## Sn$_2$TiPtS$_4$Te$_4$ in Cm
PBEsol results
volume: 25.6 Å³/atom

## NaBaNdSi$_3$O$_9$ in P2$_1$2$_1$2$_1$
r²SCAN shifted to the HSE06 gap results
refractive index at 589 nm (along a): 1.70
refractive index at 589 nm (along b): 1.68
refractive index at 589 nm (along c): 1.69

## Gd$_2$Ti$_3$Ge$_4$ in Pnma
r²SCAN results
magnetic moment: 1.85 μB/atom

## Ti$_5$Cu$_3$Ru$_2$ in P3m1, at the lattice parameters of Ti$_5$Cu$_3$Al$_2$
r²SCAN results
density of states within about 0.2 eV of the Fermi level: 1.013 states/eV per atom